{"compound": "SrLa4Ti4O15", "space_group": "P321", "method": "DFT (PBEsol)", "total magnetic moment per formula unit [μB]": 0.00}